Within r2SCAN+rVV10, cubic LaCd(110)/tetragonal Fe2B(211) is found to have a W_sep of 2.92 J/m2, a minimum interfacial distance of 2.55 Å and an interfacial contact potential of -1.54 eV.
Within r2SCAN, hexagonal Cu4Hf3Ge2 in P-62m is found to have a plasma energy ħω_p along a of 2.5 eV and a plasma energy along the c axis of 2.4 eV.
Within r2SCAN, tetragonal Zr3Si2 in P4/mbm is found to have a plasma energy ħω_p along a of 3.4 eV and a plasma energy along the c axis of 3.8 eV.
Within r2SCAN + SOC, Ca3SiO in Pnma (remark: The undoped crystal's own electrons and holes change the coefficient by 10 μV/K or more up to 10¹⁸ per cm³ at 600 K and up to 10¹⁹ at 900 K, and the second set's often at heavier doping and lower temperature too. Those values hang on the gap, and on giving electrons and holes the same relaxation time. r2SCAN usually makes a gap too narrow. HSE06 gives these bands a gap of 0.62 eV) is found to have an intrinsic σ/τ along c at 300 K of 0.0029 ×10¹⁸ per Ω m s, an intrinsic σ/τ along c at 600 K of 0.22 ×10¹⁸ per Ω m s and an intrinsic σ/τ along c at 900 K of 1.1 ×10¹⁸ per Ω m s.